Computed values

Calculations on AsNS2F6 (C2/m) with r²SCAN+D3(BJ) yield a cell volume (20 atoms) of 303.6 Å³ and a volume per atom of 15.18 Å³.
Calculations on GaInTeS5 (P1) with r²SCAN yield a unit cell volume of 221.9 Å³ and a number of formula units Z of 1.
Calculations on C9H5ClINO (P21/c) with r²SCAN+rVV10 yield a unit cell volume (72 atoms) of 942.5 Å³ and a volume per atom of 13.09 Å³.
With r²SCAN, we obtain for La2Ga3Ge (Pmm2) a cell volume of 141.1 Å³, a number of formula units Z of 1 and a volume per atom of 23.52 Å³.
With HSEsol+SOC, we obtain for TiNiSi4 (C2/m) a unit-cell volume of 170.3 Å³ and a number of formula units Z of 2.
Calculations on CaMgOS (P63mc) with TM yield a cell volume V of 143.8 Å³ and a number of formula units Z of 2.
Calculations on BiCd3I3 (Pm) with HSE12s yield a volume of the unit cell (Z = 1) of 309.2 Å³.
Calculations on SnCu6 (R-3m) with BEEF-vdW yield a cell volume V (hexagonal axes, Z = 3) of 291.7 Å³.
Calculations on Sr16V7MoO32 (C2/m) with HSEsol yield a unit cell volume of 1444 Å³ and a number of formula units Z of 2.
With HSE06, we obtain for FePO4 (Cmcm) a volume of the unit cell of 261.1 Å³ and a number of formula units Z of 4.
With r²SCAN, we obtain for HgBa5 (C2/m) a cell volume V (12 atoms) of 659.8 Å³.
With r²SCAN, we obtain for Mg3SbN (Pm-3m) a conventional cell volume of 82.00 Å³ and a number of formula units Z of 1.
With PBE, we obtain for Ir4SiGe (P-6m2) a unit cell volume of 86.06 Å³ and a number of atoms in the cell of 6.
Calculations on Be8Rb2AsP5 (P2/m) with PET-MAD-S 1.6 (machine-learned potential) yield a unit cell volume of 263.6 Å³ and a number of atoms in the cell of 16.
With r²SCAN, we obtain for MoZrC2 (R-3m) a unit-cell volume (hexagonal axes, Z = 3) of 138.1 Å³.
Calculations on MoTiNb4 (P-3m1) with MACE-MPA-0 (machine-learned potential) yield a unit cell volume of 105.2 Å³ and a number of atoms in the cell of 6.